First-principles data

[DFT-r2SCAN] chalcopyrite CdGeP2, palladium-on-germanium substitution, 10% Pd substitution: unit-cell edge length a = 5.699 Å, c-axis length = 11.04 Å, mean dopant–neighbour distance over the 4 closest atoms = 2.328 Å, change in average atomic volume = -0.190 %